Ta(AsO3)(TeO3) in P21 / r²SCAN, static, by perturbation theory / powder-averaged static SHG coefficient 3.21 pm/V / maximum static SHG coefficient for parallel polarizations 5.68 pm/V